{"formula": "Co2Rh(1 0 0) surface", "sg": "P4/nmm, No. 129", "case": "6.5 Å thick film", "xc": "r2SCAN", "net spin moment [μB per atom]": 1.55}
{"formula": "RhMn2B2", "sg": "Cmmm, No. 65", "case": "+3% [010]/[001] shear strain", "xc": "PBEsol+SOC", "net spin moment [μB per atom]": 1.11}
{"formula": "ZnRh2O5", "sg": "Cmcm", "xc": "r2SCAN", "net spin moment [μB per atom]": 0.00}
{"formula": "Pt2MnGa", "sg": "I4/mmm", "xc": "r2SCAN", "net spin moment [μB per atom]": 1.09}
{"formula": "FePd4Mg5", "sg": "P4/mmm, No. 123", "xc": "r2SCAN", "net spin moment [μB per atom]": 0.27}
{"formula": "NaScTi2O6", "sg": "C2/c", "xc": "r2SCAN", "net spin moment [μB per atom]": 0.00}
{"formula": "ZnNiMn4N2", "sg": "P-6m2, No. 187", "xc": "r2SCAN", "net spin moment [μB per atom]": 0.00}
{"formula": "Al4FeY2Ge2", "sg": "I4/mmm, No. 139", "xc": "r2SCAN", "net spin moment [μB per atom]": 0.00}
{"formula": "Ni21Ge2B6", "sg": "Fm-3m, No. 225", "xc": "r2SCAN", "net spin moment [μB per atom]": 0.05}
{"formula": "Ca2ThMoO4(PO4)2", "sg": "I41/amd", "xc": "r2SCAN", "net spin moment [μB per atom]": 0.00}
{"formula": "V3FeZn2O8", "sg": "R-3m, No. 166", "xc": "r²SCAN+U", "net spin moment [μB per atom]": 0.07}
{"formula": "GaScO3", "sg": "P6_3cm, No. 185", "xc": "r2SCAN", "net spin moment [μB per atom]": 0.00}